HSE06 gives BiPbTe$_2$Br [Pnma] a theoretical bandgap energy of 1.6 eV.
r2SCAN+rVV10 gives a 2D form of beta-PbO (2 layers) a VBM depth below vacuum of 5.0 eV.
PBE predicts that In$_3$Rh$_4$Ce [P4/mmm] has a B$_0$ of 136 GPa.
PBEsol gives WC-type MoP (+1.5% uniaxial strain along [1-100]) a room-temperature resistivity of 10 micro-ohm cm.
r2SCAN gives Al$_5$IrCo [Cm] a density of electronic states g(E) within roughly 0.2 eV on either side of the Fermi level of 0.400 states/eV per atom.
PBEsol predicts that ZnCa$_2$N$_2$ [I4/mmm] has a lowest optical-branch frequency at the BZ center (negative for an imaginary mode) of 160.9 1/cm, an isotropic average of the lattice thermal conductivity tensor at room temperature of 11.36 W/(m·K), a κ$_{lat}$ ⊥ c at room temperature of 9.963 W/(m·K), a lattice thermal conductivity κ$_L$ along c at room temperature of 14.15 W/(m·K) and an isotopically pure lattice thermal conductivity κ$_{pure}$ at room temperature, averaged over x, y and z of 12.11 W/(m·K).
r2SCAN gives KBaFe4O8 [R3] a ΔH$_f$ of -1.9 eV/atom.
r2SCAN predicts that NiNa$_3$H$_5$ [P4/nmm] has a theoretical minimum direct band gap of 1.04 eV.
r2SCANh gives LiBeBO3 [P1] a theoretical bandgap energy of 8.3 eV.
drift-diffusion with the PBEsol/HSE06 barrier predicts that TiC metal gate on 2.1 nm HfO$_2$ over a 0.5 nm SiO$_2$ interfacial layer (3 O-plane and 4 contact-plane sites vacant, 3 N and 1 O incorporated in the second plane) has a threshold gate voltage of -0.191 V and a channel charge density of 16.4 10¹²/cm².
r2SCAN+rVV10 predicts that ThBaBr$_6$ [R-3] has a theoretical bandgap energy of 4.4 eV.
r2SCAN+rVV10 gives Cu$_2$Si$_2$S$_5$ [C2] a ΔH$_f$ of -0.6 eV/atom.
PBE predicts that fcc ScH$_2$ has a lowest optical-branch frequency at the BZ center (negative for an imaginary mode) of 983.2 1/cm.
MACE-MPA-0 (machine-learned potential) predicts that AlB2-type YB$_2$ (+2% uniaxial strain along [11-20]) has a lowest optical-branch frequency at the BZ center (negative for an imaginary mode) of 319.6 1/cm.
r2SCAN predicts that Zn$_2$Ir$_4$CaAs$_2$ [I4/mmm] has a shear modulus of 70.3 GPa and a tensile modulus of 183 GPa.
PBEsol+DMFT at 600 K with a fixed double counting, paramagnetic predicts that Rh$_2$Fe$_6$N [Cmmm] (double counting: fixed, kelvin: 600) has a PM-state E$_{gap}$ (DMFT) of 0.0 eV, a largest long-lived local moment along one axis in paramagnetic DMFT of 2.6 Bohr magnetons and a highest DMFT-calculated instantaneous local moment along the quantization axis of 2.84 Bohr magnetons.
r2SCAN gives RhThH$_5$ [P2$_1$] a crystallographic density D$_x$ of 8.45 g/cc and a cohesive energy of the solid of 3.74 eV/atom.
r2SCAN gives GdPt2Cd7 [Pmmm] (remark: the magnetic order is undecided) a largest local moment of 7.02 Bohr magnetons, a magnetization of 0.00 T, a Fermi-level spin polarization magnitude of 0.0 % and an energy by which FM order is favored over the best competing order of -3 meV per magnetic atom.
optB86b-vdW predicts that PaSe2Cl [P21/m] has a net spin moment of 0.0 μ_B/atom.
a learned potential, quasi-harmonic to first order, on a structure that the potential relaxed and DFT didn't gives Rh$_6$SrBa$_4$Sb$_6$ [Im-3m] an average linear thermal expansion coefficient at room temperature (machine-learning potential) of 11.4 ppm/K, an average coefficient of linear thermal expansion between 300 and 1000 K from a machine-learned interatomic potential of 11.7 ppm/K, a Grüneisen parameter γ at room temperature (MLIP) of 1.62, a thermal pressure coefficient αK_T at room temperature (MLIP) of 2.65 MPa/K, a lattice thermal expansion coefficient (1/a)(da/dT) at room temperature with an ML potential of 11.4 ppm/K and a linear thermal expansion coefficient along the b axis at room temperature from a machine-learned potential of 11.4 ppm/K.
rev-vdW-DF2 predicts that a 2D form of MoSeTe [P6$_3$mc] (2 layers) has a cleaving energy of 0.4 J m⁻².
HSE06 predicts that MgTlPS$_4$ [I-4] has a theoretical minimum direct band gap of 3.06 eV.
PBEsol predicts that zinc-blende AlP has an isotropic average of the lattice thermal conductivity tensor at room temperature of 86.41 W/(m·K) and an isotopically pure lattice thermal conductivity κ$_{pure}$ at room temperature, averaged over x, y and z of 86.41 W/(m·K). Measurements on it find a thermal conductivity of 0.9 W/(cm K) (300 K).
r2SCAN predicts that Zn$_2$CaP$_2$ [P-3m1] has a crystallographic density D$_x$ of 4.07 g/cc and a cohesive energy of the solid of 3.21 eV/atom.